DFT results

LiPd4Au2Cd in Pmmm / DFT-LDA / cell volume 120.0 Å³ / number of atoms in the cell 8
PbZr3O7 in #11 / GGA-PBEsol / cell volume 322.8 Å³ / number of atoms in the cell 22
hafnium titanate in #119 / GGA-PBEsol / cell volume (12 atoms) 151.4 Å³
BaLa3As3S in #129 / r²SCAN / cell volume 2446 Å³ / number of atoms in the cell 80
Ag2Ta2Se5 in #1 / r2SCAN+rVV10 / cell volume 406.3 Å³ / number of formula units Z 2
anti-CdI2-type tantalum hemicarbide / optB88-vdW / cell volume 41.74 Å³ / number of formula units Z 1
NaLi3ScNbN4 in #6 / GGA-PBEsol / cell volume (10 atoms) 111.0 Å³
ZrPtS2Se2 in P3m1 / PBE+D3(BJ) / cell volume (Z = 1) 131.5 Å³ / volume per atom 21.91 Å³
stishovite (SiO2) in P42/mnm / revTPSS / cell volume (Z = 2) 47.46 Å³ / volume per atom 7.910 Å³
cubic BaTiO3 in Pm-3m / GGA-PBE / cell volume (Z = 1) 65.04 Å³
Hf5Au in #12 / PET-MAD-S 1.6 (machine-learned potential) / cell volume (12 atoms) 255.1 Å³
CaSiO2 in #2 / r²SCAN / cell volume (80 atoms) 1090 Å³ / volume per atom 13.62 Å³
Ag2SbGaSe4 in #40 / GGA-PBEsol / cell volume 862.0 Å³ / number of atoms in the cell 32
In8As7P in #216 / r2SCANh / cell volume 1783 Å³ / number of formula units Z 4
Co5Pd3 in #123 / r²SCAN / cell volume 100.2 Å³ / number of atoms in the cell 8
InGaAl2Sb4 in #16 / GGA-PBEsol / cell volume 191.2 Å³ / number of formula units Z 1